{"compound": "V₃CrMn₄", "space_group": "P4/mmm", "method": "r2SCAN", "Cr-site V_zz [×10²¹ V/m²]": -1.80, "(V_xx − V_yy)/V_zz at the Cr site": 0.00, "Cr quadrupolar coupling magnitude [MHz]": 6.53, "highest NQR transition frequency for Cr [MHz]": 3.26}
{"compound": "RbCdFeCl₅", "space_group": "C2/c", "method": "r²SCAN+U+rVV10", "Rb-site V_zz [×10²¹ V/m²]": 3.96, "(V_xx − V_yy)/V_zz at the Rb site": 0.19, "Rb quadrupolar coupling magnitude [MHz]": 12.8, "highest NQR transition frequency for Rb [MHz]": 6.43, "Cd-site V_zz [×10²¹ V/m²]": -8.83, "(V_xx − V_yy)/V_zz at the Cd site": 0.59}
{"compound": "ZrCoAl₄", "space_group": "Pmma", "method": "r2SCAN", "Zr-site V_zz [×10²¹ V/m²]": 6.48, "(V_xx − V_yy)/V_zz at the Zr site": 0.42, "Zr quadrupolar coupling magnitude [MHz]": 27.6, "highest NQR transition frequency for Zr [MHz]": 8.02, "Co-site V_zz [×10²¹ V/m²]": -2.43, "(V_xx − V_yy)/V_zz at the Co site": 0.86}
{"compound": "SrNi4As2", "space_group": "R-3m", "method": "r2SCAN", "Sr-site V_zz [×10²¹ V/m²]": -2.93, "(V_xx − V_yy)/V_zz at the Sr site": 0.00, "Sr quadrupolar coupling magnitude [MHz]": 21.6, "highest NQR transition frequency for Sr [MHz]": 3.60, "As-site V_zz [×10²¹ V/m²]": -6.97, "(V_xx − V_yy)/V_zz at the As site": 0.00}
{"compound": "Y3Fe7Co2", "space_group": "R-3m", "method": "r2SCAN", "Co-site V_zz [×10²¹ V/m²]": -8.40, "(V_xx − V_yy)/V_zz at the Co site": 0.00, "Co quadrupolar coupling magnitude [MHz]": 85.3, "highest NQR transition frequency for Co [MHz]": 18.3}
{"compound": "C₅H₈N₂O₄S", "space_group": "P2₁/c", "method": "r²SCAN+rVV10", "S-site V_zz [×10²¹ V/m²]": 4.97, "(V_xx − V_yy)/V_zz at the S site": 0.35, "S quadrupolar coupling magnitude [MHz]": 8.34, "highest NQR transition frequency for S [MHz]": 4.25}
{"compound": "Fr₂AuBr₇", "space_group": "I4/mmm", "method": "r²SCAN+rVV10", "Fr-site V_zz [×10²¹ V/m²]": 0.29, "(V_xx − V_yy)/V_zz at the Fr site": 0.00}
{"compound": "Y₄MnSn₈", "space_group": "Pmm2", "method": "r2SCAN", "Mn-site V_zz [×10²¹ V/m²]": 0.98, "(V_xx − V_yy)/V_zz at the Mn site": 0.59, "Mn quadrupolar coupling magnitude [MHz]": 7.84, "highest NQR transition frequency for Mn [MHz]": 2.22}
{"compound": "Ba₂Zn₂O₂TeSe", "space_group": "P3m1", "method": "r2SCAN", "Te-site V_zz [×10²¹ V/m²]": -9.54, "(V_xx − V_yy)/V_zz at the Te site": 0.00, "Se-site V_zz [×10²¹ V/m²]": -15.9, "(V_xx − V_yy)/V_zz at the Se site": 0.00}
{"compound": "YMnC₂", "space_group": "Amm2", "method": "r2SCAN", "C-site V_zz [×10²¹ V/m²]": 2.11, "(V_xx − V_yy)/V_zz at the C site": 0.64}
{"compound": "La2PI2", "space_group": "P-3m1", "method": "r²SCAN+rVV10", "La-site V_zz [×10²¹ V/m²]": -0.79, "(V_xx − V_yy)/V_zz at the La site": 0.00, "La quadrupolar coupling magnitude [MHz]": 3.94, "highest NQR transition frequency for La [MHz]": 0.844, "P-site V_zz [×10²¹ V/m²]": 0.46, "(V_xx − V_yy)/V_zz at the P site": 0.00}
{"compound": "Sr₅Au₅Zn₂", "space_group": "C2/m", "method": "r2SCAN", "Zn-site V_zz [×10²¹ V/m²]": 6.17, "(V_xx − V_yy)/V_zz at the Zn site": 0.01, "Zn quadrupolar coupling magnitude [MHz]": 18.2, "highest NQR transition frequency for Zn [MHz]": 5.46}
{"compound": "Ge2ON2", "space_group": "Cmc21", "method": "r2SCAN", "O-site V_zz [×10²¹ V/m²]": 11.6, "(V_xx − V_yy)/V_zz at the O site": 0.61, "O quadrupolar coupling magnitude [MHz]": 7.20, "highest NQR transition frequency for O [MHz]": 2.03}
{"compound": "Nb₂Ga₅", "space_group": "P4/mbm", "method": "r2SCAN", "Nb-site V_zz [×10²¹ V/m²]": -9.15, "(V_xx − V_yy)/V_zz at the Nb site": 0.41, "Nb quadrupolar coupling magnitude [MHz]": 70.8, "highest NQR transition frequency for Nb [MHz]": 11.6}
{"compound": "CaMg₃Zn₄", "space_group": "Pmma", "method": "r2SCAN", "Ca-site V_zz [×10²¹ V/m²]": 1.05, "(V_xx − V_yy)/V_zz at the Ca site": 0.60, "Ca quadrupolar coupling magnitude [MHz]": 1.04, "highest NQR transition frequency for Ca [MHz]": 0.215}
{"compound": "CaAg₂As₂", "space_group": "I4/mmm", "method": "r2SCAN", "As-site V_zz [×10²¹ V/m²]": 19.8, "(V_xx − V_yy)/V_zz at the As site": 0.00, "As quadrupolar coupling magnitude [MHz]": 149, "highest NQR transition frequency for As [MHz]": 74.5}
{"compound": "MgGe4V8O16F8", "space_group": "P1", "method": "r²SCAN+U", "Mg-site V_zz [×10²¹ V/m²]": 1.29, "(V_xx − V_yy)/V_zz at the Mg site": 0.46, "Mg quadrupolar coupling magnitude [MHz]": 6.19, "highest NQR transition frequency for Mg [MHz]": 1.79}
{"compound": "CrMnP2", "space_group": "P21/m", "method": "r2SCAN", "Cr-site V_zz [×10²¹ V/m²]": -1.91, "(V_xx − V_yy)/V_zz at the Cr site": 0.72, "Cr quadrupolar coupling magnitude [MHz]": 6.91, "highest NQR transition frequency for Cr [MHz]": 3.74, "Mn-site V_zz [×10²¹ V/m²]": -3.67, "(V_xx − V_yy)/V_zz at the Mn site": 0.15}
{"compound": "K₂BaHg₂Se₄", "space_group": "C2/m", "method": "r²SCAN+rVV10", "K-site V_zz [×10²¹ V/m²]": 0.73, "(V_xx − V_yy)/V_zz at the K site": 0.38, "K quadrupolar coupling magnitude [MHz]": 1.07, "highest NQR transition frequency for K [MHz]": 0.548, "Ba-site V_zz [×10²¹ V/m²]": 8.92, "(V_xx − V_yy)/V_zz at the Ba site": 0.22}
{"compound": "La₂Pt₃Ga₆", "space_group": "P6̄2m", "method": "r2SCAN", "La-site V_zz [×10²¹ V/m²]": -7.86, "(V_xx − V_yy)/V_zz at the La site": 0.00, "La quadrupolar coupling magnitude [MHz]": 39.1, "highest NQR transition frequency for La [MHz]": 8.39}
{"compound": "C₁₆H₁₂N₂O₅Zn", "space_group": "P2₁", "method": "r²SCAN+rVV10", "Zn-site V_zz [×10²¹ V/m²]": 1.86, "(V_xx − V_yy)/V_zz at the Zn site": 1, "Zn quadrupolar coupling magnitude [MHz]": 5.49, "highest NQR transition frequency for Zn [MHz]": 1.45}
{"compound": "Ca₃NbAs₃O", "space_group": "Pnma", "method": "r2SCAN", "Nb-site V_zz [×10²¹ V/m²]": -5.69, "(V_xx − V_yy)/V_zz at the Nb site": 0.28, "Nb quadrupolar coupling magnitude [MHz]": 44.0, "highest NQR transition frequency for Nb [MHz]": 7.29, "O-site V_zz [×10²¹ V/m²]": 0.30, "(V_xx − V_yy)/V_zz at the O site": 0.39}
{"compound": "Hf₂TeS₆", "space_group": "C2/m", "method": "r²SCAN+rVV10", "Hf-site V_zz [×10²¹ V/m²]": -1.76, "(V_xx − V_yy)/V_zz at the Hf site": 0.72, "Hf quadrupolar coupling magnitude [MHz]": 143, "highest NQR transition frequency for Hf [MHz]": 29.0, "Te-site V_zz [×10²¹ V/m²]": 7.26, "(V_xx − V_yy)/V_zz at the Te site": 0.26}
{"compound": "Ta₅VMo₄", "space_group": "P4/mmm", "method": "r2SCAN", "V-site V_zz [×10²¹ V/m²]": -0.11, "(V_xx − V_yy)/V_zz at the V site": 0.00, "V quadrupolar coupling magnitude [MHz]": 0.139, "highest NQR transition frequency for V [MHz]": 0.030}